DFT results

* barium strontium gallium oxide Ba₂SrGaO (#123): DFT (PBEsol) density of electronic states g(E) within roughly 0.4 eV on either side of the Fermi level 0.668 states/eV per atom, isotropic shear modulus μ (Hill approximation) 22.04 GPa, Hill-averaged Young's modulus 55.52 GPa, C11 66.35 GPa, C12 15.57 GPa, C13 28.42 GPa
* nickel tin antimonide Ni₉Sn₂Sb (#123), Ni-site Pt (Pt(Ni)) (site 4 of 4), 1 of 36 replaced: r2SCAN+rVV10 density of electronic states g(E) within roughly 0.4 eV on either side of the Fermi level 0.597 states/eV per atom